DFT results

Calculations on Rb3VSe4 in I-43m, no. 217 with HSE yield a calculated band gap of 2.1 eV.
Calculations on C8H6N2 in P2_12_12_1, no. 19 with HSE yield a calculated band gap of 3.6 eV.